Calculated properties

Bi4Se5S (C2/m, No. 12); HSEsol; total magnetic moment 0.00 μB per formula unit
CrTiVO6 (Pc); r²SCAN+U; total magnetic moment 0.00 μB per formula unit
Fe2RuBiO6 (R3, No. 146); DFT (PBE) (remark: not the ground state); magnetic moment 8.43 μB per formula unit
ReLi2I6 (P-62m, No. 189); r²SCAN+rVV10; total spin moment 0.00 μB/formula unit
Zn11Ni9 (P4/m, No. 83); r2SCAN meta-GGA; net magnetic moment per formula unit 0.00 μB
PtIr2 (P-3m1, No. 164); r²SCAN+rVV10; net magnetic moment 0.00 μB per formula unit
Ta4MnS10 (R3m, No. 160); r²SCAN+rVV10; magnetic moment 2.04 μB/formula unit
NaCl-type CrC; r2SCAN meta-GGA; magnetic moment 1.89 μB/formula unit
FeMnP (P63mc, No. 186); r2SCAN meta-GGA; total magnetic moment 0.00 μB per formula unit
Al4Mn5Ta (P4/mmm, No. 123); HSE06 hybrid DFT (remark: other calculations of this phase find no net moment); total magnetic moment 14.88 μB per formula unit
Co2BaP2 (I4/mmm, No. 139); r2SCAN meta-GGA (remark: the magnetic order is undecided); total magnetic moment 1.04 μB/formula unit
CoMnAlO4 (Imma); r²SCAN+U; magnetic moment 0.00 μB/formula unit
BaSrGeO4 (Pnma); r2SCAN meta-GGA; total magnetic moment 0.00 μB/formula unit
NpTl2O2Cl4 (C2/m, No. 12); r²SCAN+rVV10; total magnetic moment per formula unit 1.00 μB
ilmenite-type NaNbO3 (R-3); r2SCAN meta-GGA; total magnetic moment per formula unit 0.00 μB
AsTe2 (P21/c, No. 14); r²SCAN+rVV10; magnetic moment 0.00 μB per formula unit